First-principles data

Compound, Space group, Theory, Result
delafossite silver aluminate, R3̄m, LDA, cell volume V (hexagonal axes) 127.7 Å³; number of formula units Z 3
NiAuPb2, P-3m1, vdW-DF2, conventional cell volume 104.0 Å³; number of formula units Z 1; volume per atom 25.99 Å³